Computed values

Formula  Symmetry  Theory  Magnetic moment per formula unit [μB]
Ti₄Os₃Be  Im3̄m  DFT-r2SCAN  0.00